First-principles data

Mo1 Os3 Si4 (#146), spin-orbit: if heavy | the Boltzmann equation for a metal (on r2SCAN's electron-phonon coupling, with PBEsol's spin-orbit correction) | phonon-limited resistivity at 300 K 113.65 μΩ cm | phonon-limited resistivity at 300 K along the best direction in r2SCAN, with any correction for spin-orbit coupling 113.28 μΩ cm | ratio of the highest to the lowest resistivity by direction in r2SCAN, with any correction for spin-orbit coupling 1.01 | mean free path of electrons at 300 K 1.9 nm | Drude lifetime of the electrons at 300 K in r2SCAN, with any correction for spin-orbit coupling 6.5 fs | resistivity at 300 K of a square wire 8 nm wide in r2SCAN, with any correction for spin-orbit coupling 136.0 μΩ cm